[DFT-r2SCAN] Ag2 Al1 Ga1 Te4 (I-4), (101) facet: surface energy = 0.30 J/m²
[r2SCAN+rVV10] monoclinic gallium monotelluride (C2/m), (20-1) facet: surface energy = 0.13 J/m²